Simulation summary

Task: estimate the LDA result for stannite-type Cu2HgSnTe4.
Answer: formation energy -0.08 eV/atom

Task: estimate the r2SCAN result for TiCrP (P-62m).
Answer: Cr–P nearest-neighbor distance 2.29 Å and Ti–P nearest-neighbor distance 2.52 Å

Q: What does r²SCAN+rVV10 give for Pb2SiSe4 (P2_1/c, #14)?
A: The Vzz at the Si nucleus is -0.39 ×10²¹ V/m² and the asymmetry parameter η of the Si EFG tensor is 0.77.

Q: What does HSE06+D3 give for In2Ga2S3Se (P3m1) (at 1.5 GPa)?
A: The frequency of the lowest Γ-point optical mode (negative values denote imaginary frequencies) is 19.56 cm-1.